[r2SCAN+rVV10] vacancy-ordered double perovskite SnCs2Cl6, 300 K: frequency at 50% cumulative lattice thermal conductivity for 100 nm grains = 33 cm^-1, frequency at 90% cumulative lattice thermal conductivity for 100 nm grains = 67 cm^-1